Simulation summary

Crystal  Space group  Theory  Result
ordered BaTe0.5Se2.5  Cm  r2SCAN+rVV10  n(Se 4p) per atom summed over filled states 4.7; DOS-weighted average of E − E_VBM over occupied Se 4p states -2.64 eV
Y3Zr2NbN6  C2/m  r2SCAN  n(Y 4d) per atom summed over filled states 1.6; DOS-weighted average of E − E_F over occupied Y 4d states -3.94 eV; n(Zr 4d) per atom summed over filled states 2.3; DOS-weighted average of E − E_F over occupied Zr 4d states -4.28 eV; n(Nb 4d) per atom summed over filled states 3.4; DOS-weighted average of E − E_F over occupied Nb 4d states -3.54 eV